[r²SCAN+rVV10] P6_3/mmc VP(10-10) on an I-4 Cu2ZnGeTe4(001) substrate (remark: this method failed a lab check: work of separation): interface separation energy = 1.07 J m⁻²